DFT results

Within self-consistent phonons (a learned potential corrected by r2SCAN, on DFT's structure as the potential relaxed it when warm), PbSbO2Cl in Cmcm is found to have a dynamical stabilization temperature (SCPH, r2SCAN-corrected potential) of 0.0 K, a lowest static phonon frequency among unit-cell-doubling modes at 300 K from SCPH using an r²SCAN-corrected interatomic potential of 25 1/cm, a static frequency of the lowest Γ-point optical phonon at 300 K from SCPH with an r2SCAN-corrected potential of 57 1/cm, a minimum static SCPH frequency in the supercell at 300 K with a machine-learned potential corrected to r2SCAN of 18 1/cm, a SCPH phonon entropy Sph(300 K) from an ML potential with an r²SCAN correction of 160.5 J/(mol K) and a F_vib(300 K, SCPH, r2SCAN-corrected MLIP) of -12.0 meV atom⁻¹.